Calculated properties

NaZnAs (P4/nmm, no. 129) was studied in time-dependent LDA, where its main peak of electron energy loss by TDDFT equals 13.9 eV. Within DFT (PBEsol), Al2PSb (R-3m) is found to have a density of 4.449 g/cm³, a mean distance to the nearest neighbour of 2.611 Å, a lattice constant a of 3.669 Å, a lattice constant c of 19.85 Å and a mean distance from the Al site to its 6 nearest neighbours of 2.697 Å. BiCuSeCl₂ (Cmcm, no. 63) was studied in r2SCAN+D4, where its volume equals 22.9 Å³ per atom. AgVP2Se6 (P1) was studied in r2SCAN+rVV10, where its formation energy equals -0.38 eV per atom. Within G0W0 from r2SCAN (with r2SCAN's spin-orbit coupling added), PbFCl-type SrIF is found to have a calculated least direct gap by G0W0 with spin-orbit coupling of 6.47 eV and a calculated excess of the least direct gap over the band gap by G0W0 with spin-orbit coupling of 0.00 eV. Ba₂ZnN₂ (I4/mmm, no. 139) was studied in DFT (PBE) (remark: doubtful), where its hole mass (harmonic mean over directions) equals 0.685 m_e. Within r2SCAN+rVV10, ZnC₂H₆ (Pnnm, no. 58) is found to have a volume of 9.4 Å³ per atom. Within DFT-LDA, TaNbC₂ (P3̄m1, no. 164) is found to have a lowest optical phonon at the zone centre (negative if imaginary) of 79.76 cm⁻¹.